First-principles data

Q: What does r2SCAN give for monoclinic Ce2Na3S6Y (space group C2/m)?
A: The site moments (Ce) is 0.99 μB.